DFT results

1. orthorhombic Ag3 Al1 Ba3 Cd2 Ge6 (space group F222): optB88-vdW DOS within ~0.4 eV of EF 0.281 states/eV per atom
2. cubic C4 Hf3 Zr1 (space group Pm-3m), V_C[0] defect (next to 6 Hf), 64-atom cell: TM (remark: doubtful: the k-mesh, or the interpolation on it, may be too coarse) DOS within ~0.4 eV of EF 0.144 states/eV per atom
3. rhombohedral Bi1 Ge3 Te4 Y8 (space group R-3m): r²SCAN+rVV10 imaginary part of the interband dielectric function at 3 eV 8.1, imaginary part of the interband dielectric function at 5 eV 10
4. film of tetragonal tristrontium silicate (100) on cubic thallium hexachloroplatinate (100): r²SCAN+rVV10 work of interfacial separation 0.87 J m⁻², shortest distance across the interface 2.27 Å, interfacial dipole -2.90 eV